Simulation summary

BiAsCr2O6 in R3 | DFT (PBE) | unit-cell volume (hexagonal axes, 30 atoms) 369.9 Å³ | volume per atom 12.33 Å³
In₂AlP₃ in P3m1, No. 156 | r2SCAN meta-GGA | unit cell volume (6 atoms) 143.6 Å³
chalcopyrite-type CuPN₂ | r2SCAN meta-GGA | unit cell volume 153.1 Å³ | number of atoms in the cell 16
KClO₄ in I4₁/a, No. 88 | r2SCAN meta-GGA | volume of the conventional unit cell 358.1 Å³ | number of formula units Z 4
Ca5Al in Pnma | r2SCAN meta-GGA | unit cell volume 919.9 Å³ | number of atoms in the cell 24 | volume per atom 38.33 Å³
HfZnNi in I4mm, No. 107 | DFT (PBEsol) | unit cell volume (6 atoms) 88.61 Å³ | volume per atom 14.77 Å³
NiBiNO in P4/nmm, No. 129 | DFT (PBEsol) | volume of the unit cell 105.0 Å³ | number of formula units Z 2
LiCuMnSe₂ in P2₁/m, No. 11 | r2SCAN meta-GGA | volume of the unit cell (10 atoms) 190.4 Å³